{"formula": "HfTiZr2O8", "sg": "P-42m, tetragonal", "xc": "TPSS", "remark": "doubtful: it includes the strain energy of another functional's geometry", "alloy formation enthalpy from the Pban parent compounds HfZrO4 and TiZrO4 [meV atom⁻¹]": -8.909}